PBEsol gives CoCu2In3 (#164) a volume per atom of 15.7 Å³/atom.
SG4 gives Ti4Co (#87) a volume per atom of 14.9 Å³/atom.
r²SCAN gives Hf2Ni3PdAl2 (#156) a volume per atom of 14.9 Å³/atom.
PBEsol gives delafossite YCuO2 (#166) (-1% equibiaxial strain in (11-20)) a volume per atom of 14.9 Å³/atom.